Calculated properties

According to HSE06+BSE, Sr2CaMoO6 (C2/m, no. 12) has an exciton binding energy (lowest direct state) of 1.234 eV and an energy of the first bright exciton of 3.075 eV.
According to HSE06+BSE, ZrGeO4 (I41/a) (+1.6% biaxial strain in the (100) plane) has an exciton binding energy (lowest direct state) of 0.524 eV, an energy of the first bright exciton of 5.359 eV and an index of refraction at 589 nm (excitons included) of 2.196.
According to G0W0+BSE, Ba3CdTa2O9 (P-3m1, no. 164) has an exciton binding energy (lowest direct state) of 0.734 eV, an energy of the first bright exciton of 4.922 eV and an index of refraction at 589 nm (excitons included) of 2.191.
According to HSE06+BSE, pseudobrookite Sc2TiO5 (+2.4% (001) biaxial strain) has an exciton binding energy (lowest direct state) of 0.929 eV, an energy of the first bright exciton of 3.921 eV and an index of refraction at 589 nm (excitons included) of 2.195.
According to HSE06+BSE, YLuH2O2S2 (Pm, no. 6) (+2.4% (001) biaxial strain, out-of-plane dimension fixed) (remark: doubtful) has an exciton binding energy (lowest direct state) of 0.553 eV.
At the HSE06+BSE level, YNbO4 (I4_1/amd, no. 141) shows an exciton binding energy (lowest direct state) of 1.025 eV, an energy of the first bright exciton of 4.846 eV and an index of refraction at 589 nm (excitons included) of 2.000.
At the HSE06+BSE level, InPO2S2 (P1, no. 1) (keeping the GaPO2S2 lattice) shows an exciton binding energy (lowest direct state) of 0.861 eV, an energy of the first bright exciton of 3.255 eV and an index of refraction at 589 nm (excitons included) of 2.190.
According to HSE06+BSE, Sr2AgO2Br (R-3m) has an exciton binding energy (lowest direct state) of 1.345 eV, an energy of the first bright exciton of 3.346 eV and an index of refraction at 589 nm (excitons included) of 2.068.
According to HSE06+BSE, CrVO4-type InVO4 (5 GPa) has an exciton binding energy (lowest direct state) of 1.359 eV, an energy of the first bright exciton of 3.592 eV and an index of refraction at 589 nm (excitons included) of 2.042.
At the HSE06+BSE level, Ba2AlNbO6 (Fm-3m, no. 225) (+2% (111) biaxial strain, out-of-plane dimension fixed) shows an exciton binding energy (lowest direct state) of 0.764 eV and an index of refraction at 589 nm (excitons included) of 2.255.
According to HSE06+BSE, BTeF (P3m1) has an exciton binding energy (lowest direct state) of 0.396 eV, an energy of the first bright exciton of 2.995 eV and an index of refraction at 589 nm (excitons included) of 2.964.
At the HSE06+BSE level, Al2S3 (P3m1) (on the lattice of Al2Se3) shows an exciton binding energy (lowest direct state) of 0.471 eV and an index of refraction at 589 nm (excitons included) of 2.388.
At the HSE06+BSE level, ordered Hf0.5Zr0.5O2 (Cmmm, no. 65) (+0.5% (100) biaxial strain) shows an exciton binding energy (lowest direct state) of 0.435 eV and an index of refraction at 589 nm (excitons included) of 2.213.
According to HSE06+BSE, AgBC4N4 (P-43m) (+1.6% biaxial strain in the (001) plane, other dimensions held) has an exciton binding energy (lowest direct state) of 1.910 eV, an energy of the first bright exciton of 4.434 eV, a threshold energy for strong absorption (10 per micrometer) of 4.289 eV, a R at 589 nm of 5.733 % and an index of refraction at 589 nm of 1.630.
According to HSE06+BSE, CsBa2F5 (I4/mmm, no. 139) has an exciton binding energy (lowest direct state) of 1.128 eV, an energy of the first bright exciton of 6.874 eV and an index of refraction at 589 nm (excitons included) of 1.582.
At the HSE06+BSE level, Zn3V2O8 (R-3m, no. 166) (+2% (0001) biaxial strain) shows an exciton binding energy (lowest direct state) of 1.062 eV, an energy of the first bright exciton of 3.644 eV and an index of refraction at 589 nm (excitons included) of 2.177.